## α-LiSiON
r2SCAN results
remark: signs depend on the cell's orientation
ionic contribution to the clamped EO tensor element r33: -1.35 pm/V
ionic contribution to the clamped EO tensor element r51: 0.29 pm/V
ionic contribution to the clamped EO tensor element r42: 0.31 pm/V
ionic contribution to the clamped EO tensor element r13: -0.10 pm/V
ionic contribution to the clamped EO tensor element r23: 0.30 pm/V

## Ca3(BH4)3(BO3) (Cmc21, No. 36)
r2SCAN results
remark: signs depend on the cell's orientation
ionic contribution to the clamped EO tensor element r13: -0.34 pm/V
ionic contribution to the clamped EO tensor element r51: -0.14 pm/V
ionic contribution to the clamped EO tensor element r33: 0.19 pm/V
ionic contribution to the clamped EO tensor element r42: -0.10 pm/V
ionic contribution to the clamped EO tensor element r23: -0.13 pm/V

## CuCNH2S2 (P212121, No. 19)
r2SCAN results
remark: signs depend on the cell's orientation
ionic contribution to the clamped EO tensor element r41: 1.14 pm/V
ionic contribution to the clamped EO tensor element r52: 0.66 pm/V
ionic contribution to the clamped EO tensor element r63: 0.21 pm/V